Computed values

Task: estimate the r²SCAN result for Sc2Ni2In intermetallic (Cmmm).
Answer: unit cell volume 173.6 Å³, number of atoms in the cell 10 and volume per atom 17.36 Å³

Task: estimate the PET-OMat-S (machine-learned potential) result for yttrium scandium gallium nitride (YSc2GaN4) (Cm).
Answer: unit cell volume 193.3 Å³ and number of formula units Z 2

Q: What does r²SCAN give for ScRhNiSn intermetallic (F-43m)?
A: The unit cell volume is 254.2 Å³ and the number of formula units Z is 4.

Q: What does PBEsol+D3 give for indium bismuth arsenide (In2BiAs) (P-4m2)?
A: The unit cell volume (4 atoms) is 127.5 Å³ and the volume per atom is 31.89 Å³.

Q: What does SevenNet-0 (machine-learned potential) give for HfAg5 intermetallic (P4/mmm)?
A: The unit cell volume (Z = 1) is 112.1 Å³.

Q: What does GGA-PBEsol give for SnSi6C2Ge5 (R3m)?
A: The unit cell volume (hexagonal axes) is 789.8 Å³, the number of formula units Z is 3 and the volume per atom is 18.80 Å³.

Q: What does GGA-PBEsol give for calcium palladium copper phosphide (CaPdCuP2) (I-4m2)?
A: The unit cell volume (10 atoms) is 156.6 Å³.

Q: What does vdW-DF2 give for scandium gallium indium nitride (ScGa3InN5) (Imm2)?
A: The unit cell volume is 232.7 Å³, the number of formula units Z is 2 and the volume per atom is 11.64 Å³.

Task: estimate the HSE06+D3 result for Sb4AsPTeS3 (Cm).
Answer: unit cell volume 505.5 Å³ and number of formula units Z 2

Task: estimate the PET-OMAD-S (machine-learned potential) result for tin platinum oxide (SnPtO4) (P2/m).
Answer: unit cell volume 68.91 Å³ and number of atoms in the cell 6

Q: What does GGA-PBEsol give for silver manganese vanadium telluride (Ag3Mn3VTe8) (R-3m)?
A: The unit cell volume (hexagonal axes) is 1079 Å³ and the number of atoms in the cell is 45.

Task: estimate the MACE-MPA-0 (machine-learned potential) result for tin hafnium titanium oxide (Sn2HfTiO6) (Fm-3m).
Answer: unit cell volume (40 atoms) 527.8 Å³ and volume per atom 13.20 Å³